First-principles data

Crystal & Space group & Functional & Result \\
\hline
NaCrTe2 & Fd-3m & DFT (PBE) & unit cell volume (64 atoms) 1673 Å³ \\
LaH₂F & P4/mmm, no. 123 & DFT (PBE) & cell volume V (Z = 1) 99.58 Å³; volume per atom 24.90 Å³ \\
zero-dimensional perovskite Cs4PbBr6 & R-3c & PBE+D3 & unit cell volume (hexagonal axes, 66 atoms) 2828 Å³ \\
BSe & Fmm2, no. 42 & vdW-DF-C09 & conventional cell volume (Z = 8) 266.5 Å³; volume per atom 16.66 Å³ \\
SnSi₈C & R3m, no. 160 & BEEF-vdW & unit cell volume (hexagonal axes) 592.8 Å³; number of formula units Z 3 \\
intermetallic NaYPt & F4̄3m, no. 216 & DFT (PBE) & volume of the unit cell 306.2 Å³; number of atoms in the cell 12 \\
wurtzite ZnSe & P6₃mc, no. 186 & PET-OMAD-S (machine-learned potential) & volume of the unit cell (4 atoms) 89.49 Å³ \\
zincblende MgSe & - & DFT (r2SCAN) & cell volume V 210.3 Å³; number of atoms in the cell 8 \\
cobalt silicide (Co₃Si) & Pm3̄m, no. 221 & hybrid DFT (HSE06) & unit cell volume (4 atoms) 46.18 Å³; volume per atom 11.55 Å³ \\
tantalum selenide (Ta₂Se) & P4/nmm, no. 129 & DFT (PBE) & volume of the unit cell 122.0 Å³; number of atoms in the cell 6 \\
K₃HF₂ & P3̄m1, no. 164 & DFT (r2SCAN) & conventional cell volume 118.8 Å³; number of formula units Z 1 \\
IrPdGe & P4/nmm & DFT (r2SCAN) & unit cell volume 94.67 Å³; number of atoms in the cell 6; volume per atom 15.78 Å³ \\